At the PBEsol+DMFT level, NiRhPdGa (F-43m) (+1% (001) biaxial strain) shows a highest long-lived on-site d-electron moment in the paramagnetic (PM) phase of 0.725 μB and a largest unscreened (instantaneous) d-shell local moment of 1.166 μB. At the PBEsol+DMFT level, a Bi-for-Mo substitution (site 1 of 2) in Mo2VSnS8 (P3m1) (1 out of 6) shows a highest long-lived on-site d-electron moment in the paramagnetic (PM) phase of 0.624 μB and a largest unscreened (instantaneous) d-shell local moment of 1.854 μB. According to PBEsol+DMFT, Mn2Fe5Ni3 (P2/m) has a highest long-lived on-site d-electron moment in the paramagnetic (PM) phase of 1.949 μB and a largest unscreened (instantaneous) d-shell local moment of 2.436 μB. At the PBEsol+DMFT level, CoCr2Se4 (C2/m) (-1.5% (001) biaxial strain) shows a highest long-lived on-site d-electron moment in the paramagnetic (PM) phase of 3.033 μB and a largest unscreened (instantaneous) d-shell local moment of 3.312 μB. At the PBEsol+DMFT level, Pd5Ni2Sb (I4/mmm) shows a highest long-lived on-site d-electron moment in the paramagnetic (PM) phase of 0.733 μB, a largest unscreened (instantaneous) d-shell local moment of 1.054 μB and a quasiparticle mass renormalization of 5.176. At the PBEsol+DMFT level, a (001)-oriented slab of Pt5Ni4 (~8 Å thick ({210} of the parent cubic lattice), outermost Ni replaced by Ir) shows a highest long-lived on-site d-electron moment in the paramagnetic (PM) phase of 0.352 μB, a largest unscreened (instantaneous) d-shell local moment of 1.053 μB and a quasiparticle mass renormalization of 1.305. According to PBEsol+DMFT, a neutral O vacancy (next to 2 Cr and 1 Te) in MnCr2TeO8 (Cmmm) (24-atom supercell) (remark: not the ground state) has a highest long-lived on-site d-electron moment in the paramagnetic (PM) phase of 2.947 μB and a largest unscreened (instantaneous) d-shell local moment of 3.107 μB. At the PBEsol+DMFT level, chromium disilicide (Fddd) (+3% biaxial strain in (001), no Poisson relaxation) shows a highest long-lived on-site d-electron moment in the paramagnetic (PM) phase of 0.057 μB, a largest unscreened (instantaneous) d-shell local moment of 1.856 μB and a quasiparticle mass renormalization of 1.152. At the PBEsol+DMFT level, Sc3RhCo2 (I4/mmm) (I4/mmm site ordering, fraction of unlike pairs = 56%) shows a highest long-lived on-site d-electron moment in the paramagnetic (PM) phase of 0.218 μB, a largest unscreened (instantaneous) d-shell local moment of 1.420 μB and a quasiparticle mass renormalization of 1.393. At the PBEsol+DMFT level, ZrNb2ReS8 (P3m1) shows a highest long-lived on-site d-electron moment in the paramagnetic (PM) phase of 0.276 μB, a largest unscreened (instantaneous) d-shell local moment of 1.698 μB and a quasiparticle mass renormalization of 1.150. At the PBEsol+DMFT level, ZrNbC2 (P-6m2) (at p = 5 GPa) shows a highest long-lived on-site d-electron moment in the paramagnetic (PM) phase of 0.060 μB, a largest unscreened (instantaneous) d-shell local moment of 1.654 μB and a quasiparticle mass renormalization of 1.031. According to PBEsol+DMFT, C12H12Br4CuN2 (P-1) (+0.8% (100) biaxial strain) has a highest long-lived on-site d-electron moment in the paramagnetic (PM) phase of 0.182 μB and a largest unscreened (instantaneous) d-shell local moment of 0.544 μB. At the PBEsol+DMFT level, Rb2AgNiF6 (Fm-3m) shows a highest long-lived on-site d-electron moment in the paramagnetic (PM) phase of 1.780 μB and a largest unscreened (instantaneous) d-shell local moment of 1.871 μB. At the PBEsol+DMFT level, Ni4AgSe8 (F-43m) shows a highest long-lived on-site d-electron moment in the paramagnetic (PM) phase of 0.109 μB, a largest unscreened (instantaneous) d-shell local moment of 1.093 μB and a quasiparticle mass renormalization of 1.140. According to PBEsol+DMFT, a neutral Cr vacancy (next to 4 C and 2 N) in CrTiCN (P-1) (32-atom supercell) has a highest long-lived on-site d-electron moment in the paramagnetic (PM) phase of 2.093 μB and a largest unscreened (instantaneous) d-shell local moment of 2.604 μB. According to PBEsol+DMFT, vanadium ditelluride (P63mc) has a highest long-lived on-site d-electron moment in the paramagnetic (PM) phase of 1.046 μB, a largest unscreened (instantaneous) d-shell local moment of 2.145 μB and a quasiparticle mass renormalization of 2.010. According to PBEsol+DMFT, FeCo3 (Pmmn) has a highest long-lived on-site d-electron moment in the paramagnetic (PM) phase of 1.461 μB, a largest unscreened (instantaneous) d-shell local moment of 2.227 μB and a quasiparticle mass renormalization of 2.157. According to PBEsol+DMFT, Ba2MnH7 (Cm) (on the lattice of Ba2ReH7) has a highest long-lived on-site d-electron moment in the paramagnetic (PM) phase of 0.067 μB and a largest unscreened (instantaneous) d-shell local moment of 1.502 μB. At the PBEsol+DMFT level, Nb2Rh (Fmmm) shows a highest long-lived on-site d-electron moment in the paramagnetic (PM) phase of 0.088 μB, a largest unscreened (instantaneous) d-shell local moment of 1.734 μB and a quasiparticle mass renormalization of 1.127. According to PBEsol+DMFT, FeCo3Au3 (Cm) (-3% uniaxial strain along [100]) has a highest long-lived on-site d-electron moment in the paramagnetic (PM) phase of 2.474 μB and a largest unscreened (instantaneous) d-shell local moment of 2.722 μB. At the PBEsol+DMFT level, TiNiSi-type MnCoSi (+1% (001) biaxial strain) shows a highest long-lived on-site d-electron moment in the paramagnetic (PM) phase of 2.665 μB and a largest unscreened (instantaneous) d-shell local moment of 3.043 μB. At the PBEsol+DMFT level, Sc2Fe2CSn2 (C2/m) shows a highest long-lived on-site d-electron moment in the paramagnetic (PM) phase of 1.517 μB, a largest unscreened (instantaneous) d-shell local moment of 2.216 μB and a quasiparticle mass renormalization of 3.144. According to PBEsol+DMFT, Ru5CoNi2 (I4/mmm) (at p = 4 GPa) has a highest long-lived on-site d-electron moment in the paramagnetic (PM) phase of 0.938 μB, a largest unscreened (instantaneous) d-shell local moment of 1.683 μB and a quasiparticle mass renormalization of 1.803. According to PBEsol+DMFT, VCr2CoRh4 (I4/mmm) has a highest long-lived on-site d-electron moment in the paramagnetic (PM) phase of 1.408 μB, a largest unscreened (instantaneous) d-shell local moment of 2.505 μB and a quasiparticle mass renormalization of 2.069. At the PBEsol+DMFT level, LaRuPtSi2 (P4/nmm) shows a highest long-lived on-site d-electron moment in the paramagnetic (PM) phase of 0.048 μB, a largest unscreened (instantaneous) d-shell local moment of 1.435 μB and a quasiparticle mass renormalization of 1.036. According to PBEsol+DMFT, Ni2Pd2Au (Pmmm) (SL with (m, n) = (1, 1)) has a highest long-lived on-site d-electron moment in the paramagnetic (PM) phase of 0.724 μB and a largest unscreened (instantaneous) d-shell local moment of 1.050 μB. According to PBEsol+DMFT, Cu4Ni2Sn3Sb3 (R32) has a highest long-lived on-site d-electron moment in the paramagnetic (PM) phase of 0.040 μB, a largest unscreened (instantaneous) d-shell local moment of 0.944 μB and a quasiparticle mass renormalization of 1.074. According to PBEsol+DMFT, Zr4FeNiAs2 (Pm) has a highest long-lived on-site d-electron moment in the paramagnetic (PM) phase of 0.365 μB, a largest unscreened (instantaneous) d-shell local moment of 1.805 μB and a quasiparticle mass renormalization of 1.159. At the PBEsol+DMFT level, PtMoO4 (P2/c) shows a highest long-lived on-site d-electron moment in the paramagnetic (PM) phase of 0.275 μB, a largest unscreened (instantaneous) d-shell local moment of 1.655 μB and a quasiparticle mass renormalization of 1.203. At the PBEsol+DMFT level, LaCoSi2 (Cmcm) shows a highest long-lived on-site d-electron moment in the paramagnetic (PM) phase of 0.327 μB, a largest unscreened (instantaneous) d-shell local moment of 1.407 μB and a quasiparticle mass renormalization of 1.506. According to PBEsol+DMFT, Ni3HgAlGa (Pmmm) has a highest long-lived on-site d-electron moment in the paramagnetic (PM) phase of 0.061 μB, a largest unscreened (instantaneous) d-shell local moment of 0.949 μB and a quasiparticle mass renormalization of 1.236. At the PBEsol+DMFT level, FeCo7 (Fm-3m) shows a highest long-lived on-site d-electron moment in the paramagnetic (PM) phase of 1.704 μB, a largest unscreened (instantaneous) d-shell local moment of 2.322 μB and a quasiparticle mass renormalization of 2.281.